Calculated properties

DFT-PBE predicts that rock-salt SrTe (space group Fm-3m) has a Voigt-Reuss-Hill Poisson ratio ν_VRH of 0.241, a longitudinal wave velocity of the polycrystalline aggregate of 3.553 km s⁻¹, an isotropic aggregate V_S of 2.076 km s⁻¹ and a Debye temperature Θ_D from the average sound velocity of 204.1 K. DFT-PBEsol gives CsCl-type RuSi a Voigt-Reuss-Hill Poisson ratio ν_VRH of 0.306, a longitudinal wave velocity of the polycrystalline aggregate of 7.147 km s⁻¹, an isotropic aggregate V_S of 3.776 km s⁻¹ and a Debye temperature Θ_D from the average sound velocity of 544.3 K.